Ag2Rb6O [#186]
functional: DFT-r2SCAN
energy above the ground-state hull: 80 meV atom⁻¹
energy of cohesion: 1.74 eV atom⁻¹
D(EF): 0.40 per eV per atom
bare Sommerfeld coefficient: 8.55 mJ/(mol K²)
D_calc: 3.20 g/cc

MnAlGe [Amm2]
functional: DFT-r2SCAN
energy above the ground-state hull: 132 meV atom⁻¹
energy of cohesion: 3.65 eV atom⁻¹
D(EF): 0.26 per eV per atom
bare Sommerfeld coefficient: 1.83 mJ/(mol K²)
D_calc: 5.31 g/cc
experimental value: MnAlGe (tetragonal, P4/nmm): density 5.65 g/cm³

MnZn2Se3 [#9]
functional: DFT-r2SCAN
constant-volume heat capacity at 50 K: 50.4 J/(mol K)
constant-volume heat capacity at 100 K: 100.2 J/(mol K)
constant-volume heat capacity at 200 K: 133.8 J/(mol K)
constant-volume heat capacity at 298 K: 142.2 J/(mol K)
constant-volume heat capacity at 600 K: 147.6 J/(mol K)
constant-volume heat capacity at 1000 K: 148.8 J/(mol K)

PuMn2Si2 [I4/mmm]
functional: DFT-r2SCAN
energy above the ground-state hull: 0.0 meV atom⁻¹
energy of cohesion: 4.36 eV atom⁻¹
D(EF): 0.39 per eV per atom
bare Sommerfeld coefficient: 4.60 mJ/(mol K²)
D_calc: 8.05 g/cc
heat of formation with spin-orbit effects included: -0.563 eV atom⁻¹

Y2SbSe [#59]
functional: r2SCAN+rVV10, quasi-harmonic to first order, at constant pressure, with the electrons' part, if any
r2SCAN isobaric heat capacity at 300 K: 98.8 J/(mol K)

Pd2Co2Ni2Ge3 [Amm2]
functional: PBEsol+DMFT
electronic specific-heat coefficient γ: 29.142 mJ/(mol K²)

SnMg2S4 [#62]
functional: DFT-r2SCAN
constant-volume heat capacity at 50 K: 34.3 J/(mol K)
constant-volume heat capacity at 100 K: 87.5 J/(mol K)
constant-volume heat capacity at 200 K: 140.0 J/(mol K)
constant-volume heat capacity at 298 K: 156.8 J/(mol K)
constant-volume heat capacity at 600 K: 170.1 J/(mol K)
constant-volume heat capacity at 1000 K: 172.9 J/(mol K)

HfMn2Pd9 [P4/mmm]
functional: DFT-r2SCAN
energy above the ground-state hull: 7 meV atom⁻¹
energy of cohesion: 4.68 eV atom⁻¹
D(EF): 0.59 per eV per atom
bare Sommerfeld coefficient: 16.6 mJ/(mol K²)
D_calc: 11.36 g/cc
heat of formation with spin-orbit effects included: -0.538 eV atom⁻¹

AlAu3Mg2 [#65]
functional: DFT-r2SCAN
energy above the ground-state hull: 26 meV atom⁻¹
energy of cohesion: 3.41 eV atom⁻¹
D(EF): 0.26 per eV per atom
bare Sommerfeld coefficient: 3.66 mJ/(mol K²)
D_calc: 10.85 g/cc
heat of formation with spin-orbit effects included: -0.548 eV atom⁻¹

InCuY2S4 [#63]
functional: DFT-r2SCAN
vibrational entropy S_vib at T = 50 K: 40.8 J/(mol K)
vibrational entropy S_vib at T = 100 K: 104.8 J/(mol K)
vibrational entropy S_vib at T = 200 K: 210.4 J/(mol K)
vibrational entropy S_vib at T = 298 K: 282.4 J/(mol K)
vibrational entropy S_vib at T = 600 K: 416.8 J/(mol K)
vibrational entropy S_vib at T = 1000 K: 517.6 J/(mol K)

ErZrSbO5 [Pbcn]
functional: PET-OMat, harmonic, at constant volume, on a structure that the potential relaxed and DFT didn't
constant-volume heat capacity CV at 298 K (MLIP, harmonic approximation): 159.2 J/(mol K)

Ir3Fe [#59]
functional: DFT-r2SCAN
energy above the ground-state hull: 46 meV atom⁻¹
energy of cohesion: 6.58 eV atom⁻¹
D(EF): 0.70 per eV per atom
bare Sommerfeld coefficient: 6.60 mJ/(mol K²)
D_calc: 19.1 g/cc
heat of formation with spin-orbit effects included: -0.072 eV atom⁻¹
experimental value: Ir3Fe (chengdeite, Pm-3m): density 19.3 g/cm³ (X-ray density)